Computed values

formula; symmetry; method; result
BaFScSi; No. 129; PBEsol; "unit cell volume 193.7 Å³; number of atoms in the cell 8"
Ge2HfO6Ti; No. 38; PW91; "unit cell volume 270.2 Å³; number of atoms in the cell 20"
In-Sn compound InSn; No. 12; revTPSS; "unit cell volume (Z = 2) 103.4 Å³; volume per atom 25.85 Å³"
Zr-Nb-Ru compound ZrNbRu2; No. 225; r2SCAN; unit cell volume (Z = 4) 263.8 Å³
strontium metaniobate; No. 162; r2SCAN; unit cell volume (9 atoms) 129.6 Å³
gadolinium iridium beryllium silicide (Gd2Ir3BeSi4); No. 115; r2SCAN; "unit cell volume 162.2 Å³; number of formula units Z 1"
Br2MgSb2; No. 166; r2SCAN+rVV10; unit cell volume (hexagonal axes, 15 atoms) 471.8 Å³
cesium zinc oxide (Cs4ZnO3); No. 41; r2SCAN; "unit cell volume 945.0 Å³; number of formula units Z 4"
calcium ruthenium rhodium phosphide (CaRuRhP2); No. 119; PBEsol; "unit cell volume 154.4 Å³; number of atoms in the cell 10"
Y-Pd-Zn compound YPd2Zn; No. 51; PBEsol; unit cell volume (8 atoms) 146.3 Å³
ordered HfSe1.75Te0.25; No. 156; HSE06+D3(BJ); "unit cell volume 290.8 Å³; number of atoms in the cell 12"
Ca7O39Si16; No. 148; r2SCAN; "unit cell volume (hexagonal axes) 2881 Å³; number of formula units Z 3"
Ge2Si; No. 119; PET-OMAD-S (machine-learned potential); "unit cell volume 260.4 Å³; number of atoms in the cell 12"
MgSSeZn; No. 33; PET-OMat-S+D3(BJ) (machine-learned potential); "unit cell volume 360.0 Å³; number of formula units Z 4"
cesium gold fluoride (Cs2AuF4); No. 139; SevenNet-l3i5 (machine-learned potential); "unit cell volume (14 atoms) 313.0 Å³; volume per atom 22.35 Å³"
Co2PdGeSi2; P4/mmm; PBEsol; "unit cell volume 73.04 Å³; number of atoms in the cell 6; volume per atom 12.17 Å³"
aluminium tetraoxycarbide; No. 36; HSE06; "unit cell volume 446.0 Å³; number of formula units Z 4"
FeB-type titanium monosilicide; No. 62; RPBE; unit cell volume (8 atoms) 127.2 Å³
HgMg3S3Se; No. 8; vdW-DF3-opt1; "unit cell volume (16 atoms) 385.5 Å³; volume per atom 24.09 Å³"
Co3IrNi4; P4/mmm; r2SCAN; "unit cell volume 90.30 Å³; number of formula units Z 1"
Li5NdB16O28; P1; r2SCAN; "unit cell volume (50 atoms) 481.0 Å³; volume per atom 9.620 Å³"
AgAu3Ca2Mg2Zn2; No. 5; BEEF-vdW; unit cell volume (20 atoms) 446.8 Å³
Sr-Pt-Bi compound Sr4Pt2Bi5; No. 10; r2SCAN+rVV10; unit cell volume (Z = 1) 340.9 Å³
Cu2Pt; P-3m1; PBEsol; "unit cell volume 38.50 Å³; number of atoms in the cell 3; volume per atom 12.83 Å³"
indium tungsten oxide (In6WO12); No. 148; r2SCAN; "unit cell volume (hexagonal axes) 911.4 Å³; number of atoms in the cell 57; volume per atom 15.99 Å³"
Hf4Zr2Ni3Pt3Ge6; Pmm2; PBEsol; "unit cell volume 319.0 Å³; number of formula units Z 1"
BaIrNiGa; R3m; PBEsol; "unit cell volume (hexagonal axes) 259.3 Å³; number of formula units Z 3"
zinc tin oxide (ZnSnO); No. 8; r2SCAN+rVV10; "unit cell volume 829.4 Å³; number of atoms in the cell 48"
V-W-Ir compound VW2Ir9; No. 123; r2SCAN; "unit cell volume 171.7 Å³; number of formula units Z 1"
Hf-Co-Cu-Au compound Hf6Co4Cu5Au; No. 38; PET-MAD-S 1.6 (machine-learned potential); unit cell volume (Z = 2) 493.2 Å³
B2O7Th2; No. 2; HSE06; "unit cell volume (44 atoms) 479.2 Å³; volume per atom 10.89 Å³"
Cu3MgS3Te; No. 156; PBEsol; unit cell volume (Z = 2) 318.7 Å³